At the DFT-r2SCAN level, AgTi₂HfN (#123) shows a quadrupole coupling size (Ti) of 45.9 MHz, a highest NQR line (Ti) of 9.84 MHz, a field gradient Vzz (Ag) of 0.48 ×10²¹ V/m², a field gradient's asymmetry (Ag) of 0.00, a field gradient Vzz (N) of 0.53 ×10²¹ V/m² and a field gradient's asymmetry (N) of 0.00.
At the r²SCAN+U level, RuCuBaO₅ (#15) shows a quadrupole coupling size (Cu) of 80.4 MHz, a highest NQR line (Cu) of 40.2 MHz, a field gradient Vzz (Ru) of 7.92 ×10²¹ V/m², a field gradient's asymmetry (Ru) of 0.39, a quadrupole coupling size (Ru) of 88.1 MHz and a highest NQR line (Ru) of 25.7 MHz.
According to DFT-r2SCAN, NaLiTiN2 (C2/m) has a quadrupole coupling size (Li) of 0.067 MHz, a highest NQR line (Li) of 0.034 MHz, a field gradient Vzz (Ti) of 6.93 ×10²¹ V/m², a field gradient's asymmetry (Ti) of 0.18, a quadrupole coupling size (Ti) of 41.4 MHz and a highest NQR line (Ti) of 8.84 MHz.
At the DFT-r2SCAN level, PuNiSrS₃ (#63) shows a quadrupole coupling size (Ni) of 10.0 MHz and a highest NQR line (Ni) of 5.32 MHz.
At the DFT-r2SCAN level, PdNiLa₂Sb₂ (#187) shows a quadrupole coupling size (Ni) of 14.8 MHz, a highest NQR line (Ni) of 7.39 MHz, a field gradient Vzz (Pd) of 15.7 ×10²¹ V/m², a field gradient's asymmetry (Pd) of 0.00, a quadrupole coupling size (Pd) of 250 MHz and a highest NQR line (Pd) of 75.0 MHz.
According to DFT-r2SCAN, Pt₂CaGe₂ (#12) has a quadrupole coupling size (Ge) of 42.7 MHz and a highest NQR line (Ge) of 7.10 MHz.
According to DFT-r2SCAN, RuCoS₄ (#14) has a quadrupole coupling size (Ru) of 36.8 MHz and a highest NQR line (Ru) of 10.4 MHz.
At the r²SCAN+U level, Li₂MnCO₇P (#11) shows a quadrupole coupling size (Mn) of 21.3 MHz, a highest NQR line (Mn) of 6.38 MHz, a field gradient Vzz (C) of 3.14 ×10²¹ V/m², a field gradient's asymmetry (C) of 0.42, a field gradient Vzz (P) of 0.95 ×10²¹ V/m² and a field gradient's asymmetry (P) of 0.52.
At the r²SCAN+U level, Na2CrMoO4 (P2/m) shows a quadrupole coupling size (Mo) of 1.86 MHz and a highest NQR line (Mo) of 0.508 MHz.
According to r²SCAN+rVV10, C₁₃H₁₅ClO (#2) has a quadrupole coupling size (Cl) of 68.6 MHz and a highest NQR line (Cl) of 34.4 MHz.
At the r²SCAN+rVV10 level, CuLiCs₂Cl₄ (#70) shows a quadrupole coupling size (Li) of 0.0075 MHz, a highest NQR line (Li) of 0.0038 MHz, a field gradient Vzz (Cu) of 0.68 ×10²¹ V/m², a field gradient's asymmetry (Cu) of 0.18, a quadrupole coupling size (Cu) of 3.64 MHz and a highest NQR line (Cu) of 1.83 MHz.
At the DFT-r2SCAN level, Ga₄ZnNi (#140) shows a quadrupole coupling size (Zn) of 19.1 MHz, a highest NQR line (Zn) of 5.74 MHz, a field gradient Vzz (Ga) of 3.26 ×10²¹ V/m², a field gradient's asymmetry (Ga) of 0.63, a quadrupole coupling size (Ga) of 13.5 MHz and a highest NQR line (Ga) of 7.18 MHz.
At the DFT-r2SCAN level, NbVMo3 (Cmcm) shows a quadrupole coupling size (V) of 0.978 MHz and a highest NQR line (V) of 0.209 MHz.
According to r²SCAN+rVV10, La₂CaP (#166) has a quadrupole coupling size (La) of 21.2 MHz, a highest NQR line (La) of 4.54 MHz, a field gradient Vzz (P) of 0.40 ×10²¹ V/m² and a field gradient's asymmetry (P) of 0.00.
At the r²SCAN+U level, NaBaNpBr6 (P-31c) shows a quadrupole coupling size (Ba) of 0.498 MHz, a highest NQR line (Ba) of 0.249 MHz, a field gradient Vzz (Br) of 8.14 ×10²¹ V/m², a field gradient's asymmetry (Br) of 0.84, a quadrupole coupling size (Br) of 60.7 MHz and a highest NQR line (Br) of 33.8 MHz.
According to r²SCAN+rVV10, C₁₀H₁₀BCl₃CuF₄N₂S₂ (#2) has a quadrupole coupling size (B) of 0.263 MHz and a highest NQR line (B) of 0.136 MHz.
At the DFT-r2SCAN level, AlGaCa (#186) shows a quadrupole coupling size (Ga) of 16.7 MHz, a highest NQR line (Ga) of 8.37 MHz, a field gradient Vzz (Al) of 1.71 ×10²¹ V/m², a field gradient's asymmetry (Al) of 0.00, a quadrupole coupling size (Al) of 6.04 MHz and a highest NQR line (Al) of 1.81 MHz.
At the DFT-r2SCAN level, AlZn₄Cu₂ (#65) shows a quadrupole coupling size (Al) of 4.57 MHz and a highest NQR line (Al) of 1.35 MHz.
According to r²SCAN+U, MoVCrO₇ (#2) has a quadrupole coupling size (V) of 2.70 MHz, a highest NQR line (V) of 0.545 MHz, a field gradient Vzz (Mo) of -4.25 ×10²¹ V/m², a field gradient's asymmetry (Mo) of 0.45, a quadrupole coupling size (Mo) of 2.26 MHz and a highest NQR line (Mo) of 0.655 MHz.
According to DFT-r2SCAN, PtIrMgSc (#99) has a quadrupole coupling size (Mg) of 1.70 MHz and a highest NQR line (Mg) of 0.511 MHz.
According to DFT-r2SCAN, Sn₂SrBa₂ (#127) has a quadrupole coupling size (Sr) of 52.2 MHz, a highest NQR line (Sr) of 8.69 MHz, a field gradient Vzz (Sn) of 10.3 ×10²¹ V/m² and a field gradient's asymmetry (Sn) of 0.60.
According to r²SCAN+rVV10, Cs3K3CaI8 (R-3m) has a quadrupole coupling size (K) of 0.950 MHz, a highest NQR line (K) of 0.486 MHz, a field gradient Vzz (Ca) of 0.191 ×10²¹ V/m², a field gradient's asymmetry (Ca) of 0.00, a quadrupole coupling size (Ca) of 0.189 MHz and a highest NQR line (Ca) of 0.040 MHz.
According to DFT-r2SCAN, AlGa₄Zn (#15) has a quadrupole coupling size (Al) of 3.05 MHz and a highest NQR line (Al) of 0.876 MHz.
At the DFT-r2SCAN level, RhNiVNb (#47) shows a quadrupole coupling size (V) of 0.869 MHz, a highest NQR line (V) of 0.179 MHz, a field gradient Vzz (Ni) of -1.36 ×10²¹ V/m², a field gradient's asymmetry (Ni) of 0.10, a quadrupole coupling size (Ni) of 5.31 MHz and a highest NQR line (Ni) of 2.66 MHz.